Calculated properties

## Ba2CuNbO6 (Fm-3m)
r2SCAN+U results
highest zone-centre vibrational wavenumber excluding the longitudinal-optical (LO) shift: 732 cm⁻¹
fraction of the total IR intensity in the strongest line: 62 %
band strength A of the most intense infrared absorption: 12182 km/mol per formula unit
summed intensity of all IR-active modes per unit volume: 148.65 km/mol per Å³
ν (strongest IR line): 240 cm⁻¹

## orthorhombic calcium metagermanate (Pbca, #61)
DFT-r2SCAN results
highest zone-centre vibrational wavenumber excluding the longitudinal-optical (LO) shift: 900 cm⁻¹
IR intensity ratio I_max(770–1250 cm⁻¹)/I_total(full spectrum): 16 %
IR intensity of the strongest mode between 770 and 1250 cm⁻¹: 491 km/mol per formula unit
ΣI_IR/V (770–1250 cm⁻¹): 11.28 km/mol per Å³
strongest IR peak position (770–1250 cm⁻¹): 775 cm⁻¹